{"formula": "FeTiO3", "sg": "Cm", "xc": "r2SCAN+U", "conventional cell volume [Å³]": 420.0, "number of atoms in the cell": 40}